- TiCoIn in P-62m, #189: r2SCAN unscreened Drude ħω_p 1.78 eV, lowest unscreened intraband plasma energy over electric-field directions 1.39 eV, lowest plasmon frequency 13.66 eV, solar absorptance of an opaque sample 43 %, luminous transmittance of a 10 nm thick film 15 %, spectral width of the hyperbolic regime 0.00 eV
- InGaY4As6 in Cm, #8: MACE-MPA-0 (machine-learned potential) compression modulus 50 GPa
- Zr2CoAl3(02-21) surface in R-3m, #166: r2SCAN E_vac − E_F 4.00 eV
- RbK2PbF8 in P2/m: r²SCAN shifted to the HSE06 gap long-wavelength refractive index 1.43, ion-clamped dielectric constant 2.06, real part of the complex refractive index at 589 nm 1.45, Δn(λ → ∞) 0.101, double refraction for 589 nm light 0.120, Abbe no. 39
- SrLaGa3 in Cmcm, #63: r2SCAN elastic modulus c44 39.0 GPa, elastic modulus c55 43.8 GPa, elastic modulus c66 34.0 GPa
- BaPa2F11 in Ibam, #72: r2SCAN spin polarization P of the electric current 100 %
- KZrSnF7 in Pmna, #53, start: r²SCAN: GW (G0W0 from r²SCAN) calculated E_gap 7.36 eV
- BaCaAu2P2 in P-3m1, #164: r²SCAN+D3(BJ) (remark: doubtful: it includes the strain energy of another functional's geometry) heat of formation -1.03 eV atom⁻¹
- Al2Ga2N3P in Pm, #6: HSE06 calculated E_gap 0.83 eV
- UTeF in P-6m2, #187: r2SCAN spin polarization P of the electric current 77 %
- PrZn3(001) surface in Pnma, #62: r2SCAN E_vac − E_F 2.99 eV
- ZnWF6 in R-3: MACE-MPA-0 (machine-learned potential) minimum optical phonon frequency ω_min at the Γ point (imaginary modes negative) 82.80 cm^-1
- Sr2YCu3O7 in Pmmm, #47: r2SCAN maximum local magnetic moment 0.38 μB, volume magnetization μ_0M 0.00 T, Fermi-level spin polarization magnitude 0.00 %, energy of the lowest non-ferromagnetic order relative to the ferromagnetic state -19 meV per magnetic atom
- Rb2AsPS4 in P1, #1: optPBE-vdW mixing energy relative to RbAsS2 and RbPS2 in the Cc structure -3.234 meV/atom
- CdBe4SSe4 in I-4m2, #119: PBEsol compression modulus 76 GPa
- Ag6Au2Ga in C2/m, #12: r2SCAN number of 4d electrons per silver atom in filled states 9.9, occupied Ag 4d band center relative to the Fermi level -4.75 eV, number of 5d electrons per gold atom in filled states 9.7, occupied Au 5d band center relative to the Fermi level -4.69 eV, number of 4s electrons per gallium atom in filled states 1.4, occupied Ga 4s band center relative to the Fermi level -6.75 eV
- NiC in Cmcm, #63: MS-B86bl mean atomic volume 8.2 Å³/atom
- CuNbO3 in C2/m, #12, biaxial ε_∥ = +2.4%, (001) plane: r2SCAN E_strain 4.998 meV/atom, average in-plane normal stress (+ tensile, − compressive) 2.400 GPa
- ScCrTeO6 in P-31c: r²SCAN+U electron DOS mass m_de 2.3 mₑ, effective density of states in the conduction band at 300 K 8.8e+19 cm^-3, ΔE to next CB (same spin) 0.00 eV, hole effective mass m_p* 4.2 mₑ, m_dh* 5.2 mₑ, effective density of states in the valence band at 300 K 2.9e+20 cm^-3
- Pb2(CO3)F2 in Pbcn, #60: r2SCAN elastic modulus c44 24.5 GPa, elastic modulus c55 22.4 GPa, elastic modulus c66 22.8 GPa
- ordered FeTe1.5S0.5 in Pm, #6: r2SCAN net magnetic moment μ 0.04 μ_B/atom
- TiGeSi2O8 in Pm, #6: DD-r²SCANH calculated E_gap 3.71 eV
- Sr2YCu2AlO7 in Ima2, #46: r2SCAN RMS atomic displacement (O, a axis, 298 K) 0.095 Å, root mean square displacement (RMSD) of O along the crystallographic b axis at 298 K 0.089 Å, u_rms,∥c(O, 298 K) 0.087 Å
- BaGe4O9 in P321, #150, interstitial Ba diffusion, ion charge: 2, path: the easiest: HSE06 on a learned potential's paths migration energy 1.00 eV
- CoTi2S4 in C2/m, #12: r2SCAN theoretical density 4.12 g/cm³, E_compound − E_competing phases -4 meV/atom, cohesive energy E_c 5.04 eV atom⁻¹, N(E_F) 0.38 per eV per atom
- Ti2W7 in P-3m1, #164, lattice parameters set to Hf2W7 values: PBEsol calculated E_gap 0.00 eV
- MAB phase Mn2AlB2 in Cmmm: r2SCAN compression modulus 138 GPa
- Tl3Br7F in Cm, #8: HSE06 magnitude of the largest Tl magnetic moment within atomic spheres 0.21 μB, magnitude of the largest Br magnetic moment within atomic spheres 0.12 μB
- CdZnSi2As4 in I-4, #82: r²SCANh (remark: without LO-TO splitting) top zone-centre optical mode 401 cm^-1
- In0.125Ga0.875As0.6875P0.3125/In0.125Al0.75Ga0.125As0.625P0.375 heterojunction, strained to GaAs (001): HSE06 + spin-orbit coupling conduction band offset (second layer relative to the first layer) 0.0968 eV, valence band offset (first layer relative to the second layer) 0.436 eV, calculated band gap of the first layer 1.44 eV, calculated band gap of the second layer 1.97 eV
- Cu2Al2Te3Se in C2, #5: r²SCAN+rVV10 and r²SCAN wavenumber of the most intense Raman band 152 cm^-1, area fraction of the most intense Raman line in per cent 28, Raman scattering efficiency of the most intense mode 1700 ×10⁻⁹ per cm per sr, Raman efficiency summed over all modes 5900 ×10⁻⁹ per cm per sr, average electronic contribution to the dielectric constant 8.25
- Zr2Mn12P7 in P-6, #174: r2SCAN average Bader charge of Zr 1.66 e, average Bader charge of Mn 0.54 e, average Bader charge of P -1.39 e